Q: What does r2SCAN give for Sc4CP (C2/c)?
A: The energy above the hull (EAH) is 90 meV/atom, the cohesive energy is 5.32 eV per atom, the total density of states (TDOS) at EF is 0.56 per eV per atom, the bare linear specific-heat coefficient γb is 7.92 mJ/(mol K²) and the mass density is 3.16 g/cm³.

Task: estimate the PBEsol+DMFT result for Nb2RhAl3 (P63/mmc).
Answer: electronic specific heat coefficient 12.210 mJ/(mol K²)

Q: What does PBEsol+DMFT give for a (110)-oriented film of GaFeV (ca. 10 Å thick, outermost gallium exchanged for aluminum)?
A: The electronic specific heat coefficient is 11.781 mJ/(mol K²).

Q: What does r2SCAN give for In2Ni6N (Fm-3m)?
A: The min. optical phonon freq. at Γ (imag. as negative) is 95.45 cm-1, the linear CTE α_avg (300 K) is 11.39 ×10⁻⁶ K⁻¹, the mean Gruneisen parameter ⟨γ⟩ (300 K) is 1.893, the CP(T = 300 K) is 210.06 J/(mol K) and the standard entropy at 298.15 K is 264.24 J/(mol K).

Task: estimate the PBEsol+DMFT result for tetragonal PdO (P42/mmc).
Answer: electronic specific heat coefficient 1.010 mJ/(mol K²)

Task: estimate the r2SCAN result for InFe4Hf5 (P4/mmm).
Answer: energy above the hull (EAH) 85 meV/atom, cohesive energy 5.43 eV per atom, total density of states (TDOS) at EF 0.47 per eV per atom, bare linear specific-heat coefficient γb 11.1 mJ/(mol K²), mass density 12.15 g/cm³ and ΔHf (incl. SOC) -0.154 eV per atom

Task: estimate the r2SCAN result for bismuth indate (BiInO3) (R-3).
Answer: vibrational entropy S_vib at T = 50 K 14.0 J/(mol K), vibrational entropy S_vib at T = 100 K 40.5 J/(mol K), vibrational entropy S_vib at T = 200 K 90.0 J/(mol K), vibrational entropy S_vib at T = 298 K 129.5 J/(mol K), vibrational entropy S_vib at T = 600 K 209.0 J/(mol K) and vibrational entropy S_vib at T = 1000 K 270.5 J/(mol K)

Task: estimate the r2SCAN result for Rh6Sr2P5 (I4/mmm).
Answer: energy above the hull (EAH) 33 meV/atom, cohesive energy 5.10 eV per atom, total density of states (TDOS) at EF 0.40 per eV per atom, bare linear specific-heat coefficient γb 12.2 mJ/(mol K²) and mass density 6.96 g/cm³

Q: What does r2SCAN give for Pd4SrAs2 (Cmmm)?
A: The energy above the hull (EAH) is 32 meV/atom, the cohesive energy is 4.09 eV per atom, the total density of states (TDOS) at EF is 0.40 per eV per atom, the bare linear specific-heat coefficient γb is 6.58 mJ/(mol K²) and the mass density is 8.45 g/cm³.

Q: What does PBEsol+DMFT give for Al4Co5Ge (P4/mmm)?
A: The electronic specific heat coefficient is 23.98 mJ/(mol K²).

Q: What does r2SCAN, harmonic, at constant volume give for Ca2Zn7Ga (P-4m2)?
A: The harmonic phonon specific heat Cph at 298 K using the r2SCAN functional is 240 J/(mol K).

Task: estimate the PBEsol+DMFT result for IrV3Zr2 (R-3m).
Answer: electronic specific heat coefficient 8.652 mJ/(mol K²)